With r²SCAN, we obtain for ZnPdRuSc (Pmmm, #47) an E_hull of 6 meV atom⁻¹, a cohesive energy E_c of 4.57 eV per atom, a total DOS at the Fermi energy of 0.37 per eV per atom, an unrenormalised electronic heat capacity coefficient of 3.44 mJ/(mol K²) and a ρ of 8.79 g/cm³.